First-principles data

Crystal  Space group  Theory  Remark  Result
tetragonal HfPt2  I4/mmm  r2SCAN  -  volume of the conventional unit cell 102.6 Å³; number of formula units Z 2; volume per atom 17.10 Å³
Co4Pd3  Immm  MEAM (force field)  doubtful: it relaxed to a cell whose proportions differ from the given one's by over 8%  unit-cell volume 178.7 Å³; number of atoms in the cell 14